{"compound": "YTi3N4", "space_group": "Pm-3m", "method": "PET-OMat-S (machine-learned potential)", "volume of the unit cell [Å³]": 87.26, "number of atoms in the cell": 8}
{"compound": "tetragonal Ag3AuTi2", "space_group": "P4mm", "method": "DFT (r2SCAN)", "volume of the unit cell (6 atoms) [Å³]": 101.5}
{"compound": "tetragonal Cd4Ni3", "space_group": "I4/mmm", "method": "DFT (PBEsol)", "volume of the unit cell [Å³]": 214.4, "number of formula units Z": 2}
{"compound": "hexagonal Cu2YMg", "space_group": "P6_3/mmc", "method": "PET-OMAD-S (machine-learned potential)", "volume of the unit cell (8 atoms) [Å³]": 144.0}